* C10H20I2N2O2Si2 (space group P21/c): r2SCAN+rVV10 electron mass (along b) 7.2 m_e
* ScTi3N5 (space group Cmcm): r2SCAN formation energy -1.67 eV per atom
* Mg2RhSrZn (space group P4/mmm, #123): r2SCAN field gradient Vzz (Sr) -0.42 ×10²¹ V/m², field gradient's asymmetry (Sr) 0.00, quadrupole coupling size (Sr) 3.09 MHz, highest NQR line (Sr) 0.514 MHz, field gradient Vzz (Mg) -3.37 ×10²¹ V/m², field gradient's asymmetry (Mg) 0.14
* Cd4SSeTe2 (space group I-42m, #121): r2SCAN+rVV10 energy above hull 26 meV/atom, cohesive energy 2.62 eV/atom, density 5.56 g/cm³, formation energy with spin-orbit coupling -0.605 eV/atom
* NiPd3Se8 (space group C2/m, #12): r2SCAN density of states within about 0.4 eV of the Fermi level 0.393 states/eV per atom
* Ag2CuGeS4 (space group Pmn2_1, #31): r2SCAN elastic constant (C44) 12.7 GPa, elastic constant (C55) 15.4 GPa, elastic constant (C66) 13.4 GPa
* Ge2Ti8V (space group C2/m, #12): r2SCAN mean Bader basin volume (Ti) 14.3 Å³, mean Bader basin volume (V) 20.3 Å³, mean Bader basin volume (Ge) 24.3 Å³
* Cu3Mn4O12Sr (space group Im-3, #204), at 600 K: r2SCAN+U cubic forces at classical thermal displacements percent of harmonic 21, four phonon percent of heat carrying phonons scattering 6, tunnelling percent of conductivity 10